r2SCAN meta-GGA gives Ce3PrNd2N6 (C2/m) a Nd 5d orbital occupancy per atom of 1.6, an occupied Nd 5d band centre relative to EF of -2.61 eV, a N 2p orbital occupancy per atom of 4.0 and an occupied N 2p band centre relative to EF of -2.74 eV.
r2SCAN+rVV10 gives SrGe₂Br₆ (No. 14) a Ge 4s orbital occupancy per atom of 1.9, a VBM-referenced center of mass of the occupied Ge 4s partial DOS of -6.12 eV, a Ge 4p orbital occupancy per atom of 1.7, a Br 4p orbital occupancy per atom of 5.4 and a VBM-referenced center of mass of the occupied Br 4p partial DOS of -2.23 eV.
r2SCAN meta-GGA predicts that Nb₃Ir₅ (No. 65) has a Nb 4d orbital occupancy per atom of 4.1, an occupied Nb 4d band centre relative to EF of -3.21 eV, an Ir 5d orbital occupancy per atom of 7.9 and an occupied Ir 5d band centre relative to EF of -3.50 eV.
r2SCAN meta-GGA predicts that FeRh3Ga4 (P4/mmm) has a Fe 3d orbital occupancy per atom of 6.8, an occupied Fe 3d band centre relative to EF of -2.51 eV, a Rh 4d orbital occupancy per atom of 8.4, an occupied Rh 4d band centre relative to EF of -3.09 eV, a Ga 4s orbital occupancy per atom of 1.0 and an occupied Ga 4s band centre relative to EF of -8.04 eV.
r2SCAN meta-GGA gives BiInGeO₅ (No. 15) an O 2p orbital occupancy per atom of 5.0 and a VBM-referenced center of mass of the occupied O 2p partial DOS of -2.13 eV.
r2SCAN meta-GGA predicts that Ba₂Pd₅Ga₃ (No. 72) has a Ba 5p orbital occupancy per atom of 5.9, an occupied Ba 5p band centre relative to EF of -13.43 eV, a Pd 4d orbital occupancy per atom of 9.4, an occupied Pd 4d band centre relative to EF of -3.01 eV, a Ga 4s orbital occupancy per atom of 1.4 and an occupied Ga 4s band centre relative to EF of -6.37 eV.
r2SCAN meta-GGA predicts that CsMo₆Se₇ (No. 148) has a Cs 5p orbital occupancy per atom of 6.0, an occupied Cs 5p band centre relative to EF of -8.70 eV, a Mo 4d orbital occupancy per atom of 5.1, an occupied Mo 4d band centre relative to EF of -2.44 eV, a Se 4p orbital occupancy per atom of 4.5 and an occupied Se 4p band centre relative to EF of -3.15 eV.
r2SCAN meta-GGA predicts that HfTa₃B₄ (No. 25) has a Hf 5d orbital occupancy per atom of 3.1, an occupied Hf 5d band centre relative to EF of -2.72 eV, a Ta 5d orbital occupancy per atom of 3.9, an occupied Ta 5d band centre relative to EF of -2.95 eV, a B 2p orbital occupancy per atom of 2.5 and an occupied B 2p band centre relative to EF of -4.28 eV.
r2SCAN+rVV10 gives Bi₄SnSe₇ (No. 164) a Bi 6s orbital occupancy per atom of 2.0, a VBM-referenced center of mass of the occupied Bi 6s partial DOS of -10.56 eV, a Bi 6p orbital occupancy per atom of 2.3, a Sn 5s orbital occupancy per atom of 1.9, a VBM-referenced center of mass of the occupied Sn 5s partial DOS of -5.59 eV and a Sn 5p orbital occupancy per atom of 1.7.
r2SCAN+rVV10 gives BaIrSb2 (R-3m) a Ba 5p orbital occupancy per atom of 6.0, an occupied Ba 5p band centre relative to EF of -13.89 eV, an Ir 5d orbital occupancy per atom of 8.3, an occupied Ir 5d band centre relative to EF of -2.57 eV, a Sb 5s orbital occupancy per atom of 1.7 and an occupied Sb 5s band centre relative to EF of -9.67 eV.
r2SCAN meta-GGA predicts that TaV4Sb4 (I4/m) has a Sb 5p orbital occupancy per atom of 3.5 and an occupied Sb 5p band centre relative to EF of -3.27 eV.
r2SCAN+rVV10 gives Tl₂Y₂Te₃Se (No. 156) a Tl 6s orbital occupancy per atom of 1.9, a VBM-referenced center of mass of the occupied Tl 6s partial DOS of -5.28 eV, a Tl 6p orbital occupancy per atom of 1.0, an Y 4d orbital occupancy per atom of 1.8, a Te 5s orbital occupancy per atom of 1.7 and a VBM-referenced center of mass of the occupied Te 5s partial DOS of -10.97 eV.
r2SCAN meta-GGA predicts that LuPt₂Si₂ (No. 129) has a Si 3p orbital occupancy per atom of 2.9 and an occupied Si 3p band centre relative to EF of -4.62 eV.
r2SCAN meta-GGA gives Sr₂Mg₁₂Zn₇ (No. 174) a Zn 3d orbital occupancy per atom of 10 and an occupied Zn 3d band centre relative to EF of -7.47 eV.
r2SCAN meta-GGA gives Pd3TlH (Pm-3m) a H 1s orbital occupancy per atom of 1.1 and an occupied H 1s band centre relative to EF of -7.00 eV.
r2SCAN meta-GGA predicts that Y₂Pd₂Si (No. 15) has an Y 4d orbital occupancy per atom of 2.0, an occupied Y 4d band centre relative to EF of -2.44 eV, a Pd 4d orbital occupancy per atom of 9.3, an occupied Pd 4d band centre relative to EF of -3.62 eV, a Si 3p orbital occupancy per atom of 3.2 and an occupied Si 3p band centre relative to EF of -2.87 eV.
r2SCAN meta-GGA gives Ba10Al3Ge7 (P63/mcm) a Ba 5p orbital occupancy per atom of 6.0, an occupied Ba 5p band centre relative to EF of -13.97 eV, an Al 3p orbital occupancy per atom of 2.3, an occupied Al 3p band centre relative to EF of -3.25 eV, a Ge 4s orbital occupancy per atom of 1.6 and an occupied Ge 4s band centre relative to EF of -7.71 eV.
r2SCAN+rVV10 gives Fr₃LaCl₆ (No. 84) a La 5d orbital occupancy per atom of 1.6, a La 4f orbital occupancy per atom of 0.2, a VBM-referenced center of mass of the occupied La 4f partial DOS of -0.42 eV, a Cl 3p orbital occupancy per atom of 5.6 and a VBM-referenced center of mass of the occupied Cl 3p partial DOS of -0.68 eV.
r2SCAN meta-GGA gives V₁₂Ga₃P (No. 47) a V 3d orbital occupancy per atom of 4.0, an occupied V 3d band centre relative to EF of -1.54 eV, a Ga 4s orbital occupancy per atom of 1.2, an occupied Ga 4s band centre relative to EF of -7.35 eV, a Ga 4p orbital occupancy per atom of 2.8 and an occupied Ga 4p band centre relative to EF of -2.83 eV.
r2SCAN meta-GGA gives Cu₂AsO₅ (No. 63) a Cu 3d orbital occupancy per atom of 9.1, a VBM-referenced center of mass of the occupied Cu 3d partial DOS of -2.79 eV, an As 4s orbital occupancy per atom of 0.7, a VBM-referenced center of mass of the occupied As 4s partial DOS of -10.00 eV, an As 4p orbital occupancy per atom of 1.2 and a VBM-referenced center of mass of the occupied As 4p partial DOS of -6.13 eV.
r2SCAN meta-GGA predicts that ScMnCoC₂ (No. 119) has a Sc 3d orbital occupancy per atom of 1.8, an occupied Sc 3d band centre relative to EF of -2.78 eV, a Mn 3d orbital occupancy per atom of 5.8, an occupied Mn 3d band centre relative to EF of -2.52 eV, a Co 3d orbital occupancy per atom of 7.7 and an occupied Co 3d band centre relative to EF of -2.76 eV.
r2SCAN meta-GGA predicts that Y4MnGe8 (Pmm2) has an Y 4d orbital occupancy per atom of 2.1, an occupied Y 4d band centre relative to EF of -2.53 eV, a Mn 3d orbital occupancy per atom of 5.7, an occupied Mn 3d band centre relative to EF of -2.94 eV, a Ge 4s orbital occupancy per atom of 1.4 and an occupied Ge 4s band centre relative to EF of -8.43 eV.
r2SCAN meta-GGA gives Na6Mo10O33 (P-1) a Mo 4d orbital occupancy per atom of 3.4, a VBM-referenced center of mass of the occupied Mo 4d partial DOS of -3.65 eV, an O 2p orbital occupancy per atom of 4.7 and a VBM-referenced center of mass of the occupied O 2p partial DOS of -1.98 eV.
r2SCAN+rVV10 predicts that SbAs₃Se₆ (No. 11) has a Sb 5s orbital occupancy per atom of 1.9, a VBM-referenced center of mass of the occupied Sb 5s partial DOS of -8.62 eV, a Sb 5p orbital occupancy per atom of 2.5, an As 4s orbital occupancy per atom of 1.9, a VBM-referenced center of mass of the occupied As 4s partial DOS of -10.35 eV and an As 4p orbital occupancy per atom of 2.7.